{"compound": "GaAlAs2", "space_group": "R-3m", "method": "PBEsol", "volume per atom [Å³ per atom]": 18.5}
{"compound": "YLiSiO4", "space_group": "I-4, #82", "method": "r2SCAN", "volume per atom [Å³ per atom]": 10.9}
{"compound": "AgGe3SbTe5", "space_group": "R3m, #160", "method": "r2SCAN+rVV10", "volume per atom [Å³ per atom]": 27.2}
{"compound": "MgB2C2", "space_group": "Pnnm", "method": "r2SCAN", "volume per atom [Å³ per atom]": 9.2}